DFT results

Crystal; Symmetry; Functional; Remark; Result
TlLaS2; R-3m; r2SCANh; -; "unit-cell volume (hexagonal axes) 352.8 Å³; number of atoms in the cell 12; volume per atom 29.40 Å³"
Ba2CrNbO6; Fm-3m; r2SCAN meta-GGA; not the ground state; "cell volume V 522.4 Å³; number of atoms in the cell 40"
Sc12Co2OsSi2Sb; Immm; r2SCAN meta-GGA; -; conventional cell volume (Z = 2) 729.7 Å³
ZrCo2; Fd-3m; PET-OMat-S (machine-learned potential); -; "volume of the conventional unit cell 328.4 Å³; number of atoms in the cell 24; volume per atom 13.68 Å³"
MgCd2ZnS4; R3m; DFT (PBEsol); -; "unit cell volume (hexagonal axes) 546.1 Å³; number of atoms in the cell 24; volume per atom 22.75 Å³"
TiZr2O6; C222; r2SCAN meta-GGA; -; "cell volume V 419.1 Å³; number of atoms in the cell 18; volume per atom 23.28 Å³"
SrSb2SnO6; R3; DFT (PBEsol); -; unit cell volume (hexagonal axes, Z = 3) 508.9 Å³
Fe6BC; Pmc21; DFT (PBE); -; "unit cell volume 153.4 Å³; number of formula units Z 2"
UPdSn; P6/mmm; r2SCAN meta-GGA; -; "unit-cell volume 123.3 Å³; number of atoms in the cell 6; volume per atom 20.54 Å³"
B1 zinc monoxide; -; DFT (PBE); -; cell volume (8 atoms) 81.66 Å³
Ca3Ag2Al9; Immm; r2SCAN meta-GGA; -; unit cell volume (28 atoms) 560.6 Å³
ordered AlAs0.5Sb0.5; R3m; TPSS; -; "volume of the conventional unit cell (hexagonal axes) 317.8 Å³; number of atoms in the cell 12"